DFT results

Ba2Sr2Bi2O (barium strontium bismuth oxide) (I4/mmm), (210) facet, outermost layer Ba2Sr2Bi2O, subsurface Ba2Sr2Bi2O; r2SCAN+rVV10; out-of-plane displacement of outer strontium atoms (positive away from the slab centre): -0.18 Å; out-of-plane displacement of outer oxygen atoms (positive away from the slab centre): -0.30 Å; out-of-plane displacement of outer bismuth atoms (positive away from the slab centre): -0.14 Å; out-of-plane displacement of outer barium atoms (positive away from the slab centre): 0.04 Å
CaMnF6 (calcium manganese fluoride) (Fm-3m), (111) facet, outermost layer half a plane of Ca, subsurface 3 F; r2SCAN+U; out-of-plane displacement of outer calcium atoms (positive away from the slab centre): -1.94 Å
Sm3Ru intermetallic (Pnma), (001) facet, outermost layer Ru, subsurface Sm; r2SCAN meta-GGA; out-of-plane displacement of outer ruthenium atoms (positive away from the slab centre): -0.59 Å
Y2Au5F21 (P2/c), (010) surface, ending in 2 F over 2 F, Au, 2 F, Au2F4 and 2 F; r2SCAN meta-GGA; out-of-plane displacement of outer fluorine atoms (positive away from the slab centre): -0.14 Å